Computed values

RbSr2IO6 [R-3] / DFT-r2SCAN / E_above_hull 32 meV per atom / cohesive energy 4.13 eV atom⁻¹ / mass per unit volume 4.86 g cm⁻³ / ΔE$_f$ with SOC -1.860 eV atom⁻¹
rhombohedral C$_3$N$_6$Yb$_2$ [#167] / DFT-r2SCAN / E_above_hull 0.0 meV per atom / cohesive energy 5.80 eV atom⁻¹ / mass per unit volume 4.56 g cm⁻³ / ΔE$_f$ with SOC -0.763 eV atom⁻¹
orthorhombic NaAuUS$_3$ (sodium gold uranium sulfide) [#63] / DFT-r2SCAN / E_above_hull 52 meV per atom / cohesive energy 4.43 eV atom⁻¹ / mass per unit volume 6.37 g cm⁻³ / ΔE$_f$ with SOC -1.283 eV atom⁻¹
monoclinic BrCsF$_8$H$_2$ [#12] / DFT-r2SCAN / E_above_hull 32 meV per atom / cohesive energy 2.72 eV atom⁻¹ / mass per unit volume 3.03 g cm⁻³